Computed values

compound, space group, case, functional, remark, result
CaBi2O6, P42/mnm, "neutral Bi vacancy, 36-atom cell", GGA-PBEsol, doubtful: the cell isn't fully relaxed, calculated energy separation between the highest filled and lowest empty states 0.000 eV
LiSn2BiSe4, No. 10, -, optB88-vdW, -, calculated energy separation between the highest filled and lowest empty states 0.000 eV
L12 Pd3Sn, No. 221, "point defect Ag(Pd), sublattice concentration 1/24", WC, -, calculated energy separation between the highest filled and lowest empty states 0.000 eV
3R β-CuCNS, R3m, "V substituting for Cu, 6.25% V", HSE12s, -, calculated energy separation between the highest filled and lowest empty states 1.920 eV; total spin moment m_s of the cell 4 Bohr magnetons; highest spin magnetic moment among all atomic sites 2.949 Bohr magnetons
K3Nb2BiO9, No. 164, "neutral point defect V(K) (site 2 of 2), 30-atom host supercell", DD-r2SCANH, -, calculated energy separation between the highest filled and lowest empty states 0.000 eV; total spin moment m_s of the cell 1 Bohr magnetons; highest spin magnetic moment among all atomic sites 0.161 Bohr magnetons
Sb3AsS6, No. 11, "point defect P(S) (site 3 of 6), sublattice concentration 1/24", rVV10, -, calculated energy separation between the highest filled and lowest empty states 0.000 eV
Hg2STe, I-42d, "I substituting for S, 1 in 8", LDA, -, calculated energy separation between the highest filled and lowest empty states 0.000 eV
stannite-type Cu2ZnSiTe4, -, "point defect As(Zn), sublattice concentration 1/4", r²SCAN, -, calculated energy separation between the highest filled and lowest empty states 0.000 eV
LaGaOSe2, No. 29, "neutral point defect V(O), 40-atom host supercell", GW (G₀W₀@r2SCAN), -, calculated energy separation between the highest filled and lowest empty states 1.048 eV
BaOsTeO6, No. 149, -, MVS, -, calculated energy separation between the highest filled and lowest empty states 0.856 eV
ordered Cd0.25Hg0.75S0.25Te0.75, No. 38, "point defect Zn(Cd), sublattice concentration 1/4", HSE, -, calculated energy separation between the highest filled and lowest empty states 0.131 eV
CuAu-ordered CuInS2, No. 115, "point defect Te(S), sublattice concentration 1/16", PBEsol+D3(BJ), -, calculated energy separation between the highest filled and lowest empty states 0.146 eV
Ge2N2O, No. 8, "point defect Rh(Ge), sublattice concentration 1/12", LDA, -, calculated energy separation between the highest filled and lowest empty states 0.356 eV
MgV2ZrO6, No. 146, "point defect Ti(V) (site 1 of 2), sublattice concentration 1/8", HSE, -, calculated energy separation between the highest filled and lowest empty states 1.490 eV; total spin moment m_s of the cell 15 Bohr magnetons; highest spin magnetic moment among all atomic sites 2.255 Bohr magnetons
B20 CoSi, P213, "Au substituting for Si, 1 in 16", r2SCAN+rVV10, "doubtful: the moment doesn't fit the electron count, so bands are partly filled on this k-mesh", calculated energy separation between the highest filled and lowest empty states 0.000 eV
B4PAsSb2, No. 121, "neutral point defect V(Sb), 32-atom host supercell", LDA, -, calculated energy separation between the highest filled and lowest empty states 0.000 eV